When L12 Ag3Au (Pm-3m) is calculated with SevenNet-l3i5 (machine-learned potential), the cell volume is 72.18 Å³, the number of atoms in the cell is 4 and the volume per atom is 18.04 Å³.
We ran r²SCAN on AgSbTe (C2/m) and found that its unit-cell volume (Z = 4) is 355.2 Å³.